Simulation summary

Q: What does r2SCAN with HSE06 band edges give for IrSi on Si(001), with segregated P (remark: this method failed its lab check)?
A: The electron barrier is 0.50 eV and the hole barrier is 0.62 eV.

Task: estimate the DFT-r2SCAN result for the (0001) surface of Bi2S3 (space group R-3m) (remark: on (0001), next to Bi and S).
Answer: barrier to splitting gaseous H2 in r2SCAN 1.674 eV, energy of H2's fragments side by side in r2SCAN 1.22 eV and transition-state energy for splitting H2 in r2SCAN 1.67 eV

Q: What does DFT-r2SCAN give for the (010) face of yttrium magnesium carbide Y₄Mg₂C (space group Cmmm) (terminated by Mg over Y)?
A: The work function is 2.91 eV.

Task: estimate the PET-MAD-S 1.6 (machine-learned potential) result for the Hf-Rh-In compound Hf₄RhIn (space group P4/mmm).
Answer: elastic constant C44 79.16 GPa, Poisson's ratio (Hill average) 0.315, longitudinal speed of sound in a polycrystal 3.581 km/s, transverse speed of sound in a polycrystal 1.861 km/s and elastic Debye temperature 227.1 K

Task: estimate the DFT-r2SCAN result for the Y-Zn-Ga compound Y₃Zn₄Ga₄ (space group Immm).
Answer: reflectance (450 nm) 58 %, reflectance (550 nm) 55 %, reflectance (633 nm) 53 % and reflectance (650 nm) 53 %

Q: What does DFT-r2SCAN give for the hafnium copper arsenide Hf₂CuAs (space group P2₁/m)?
A: The elastic constant (C11) is 280 GPa, the elastic constant (C12) is 98.3 GPa, the elastic constant (C13) is 95.1 GPa, the elastic constant (C22) is 263 GPa, the elastic constant (C23) is 115 GPa and the elastic constant (C33) is 227 GPa.

Task: estimate the rev-vdW-DF2 result for Sb (space group R3̄m) (remark: doubtful).
Answer: mean Fermi velocity 5.227 10⁵ m/s

Task: estimate the r2SCAN+rVV10 result for C₇H₇BrN₂O (space group P2₁).
Answer: elastic constant (C44) 10.0 GPa, elastic constant (C55) 5.7 GPa, elastic constant (C66) 6.5 GPa, elastic constant (C15) 0.4 GPa, elastic constant (C25) -0.6 GPa and elastic constant (C35) 1.5 GPa

Task: estimate the DFT-r2SCAN result for 1T-PtS₂.
Answer: Frohlich binding (hole) 3 meV and Frohlich binding (electron) 2 meV

Q: What does DFT-r2SCAN give for the Mo-Pd-Cu compound MoPd₅Cu₄ (space group P4/mmm)?
A: The shear modulus is 64.1 GPa, the Young's modulus is 172 GPa, the Poisson ratio is 0.35, the density is 10.8 g/cm³, the hydrostatic bulk modulus is 186 GPa and the universal anisotropy index is 2.2.

Task: estimate the PET-OMat-S (machine-learned potential) result for the (010) surface of VPd5 (space group Cmmm) (17.1 Å film).
Answer: surface energy 1.42 J/m²

Q: What does DFT-r2SCAN give for the Co-Ga-Al compound Co₄GaAl₃ (space group Pmmm)?
A: The spin polarisation at Fermi level is 0.0 %.